Task: estimate the GGA-PBEsol result for Pt3Ni3GeSi2 (space group Pm, monoclinic).
Answer: unit cell volume 117.0 Å³, number of formula units Z 1 and volume per atom 13.00 Å³